r²SCAN run on lithium gallate (I-42d, tetragonal) finished: unit cell volume = 171.4 Å³, number of formula units Z = 4